First-principles data

- body-centered orthorhombic BeH2: AM05 isotropic shear modulus 26.5 GPa, isotropic modulus of elasticity E 57.8 GPa, Poisson coefficient ν in the isotropic approximation 0.0905, elastic constant C11 44.7 GPa, elastic constant C12 -0.5 GPa, elastic constant C13 1.1 GPa
- NaCl-type TbN: rev-vdW-DF2 isotropic shear modulus 127 GPa, isotropic modulus of elasticity E 304 GPa, Poisson coefficient ν in the isotropic approximation 0.199, elastic constant C11 355 GPa, elastic constant C12 75.0 GPa, elastic constant C13 75.0 GPa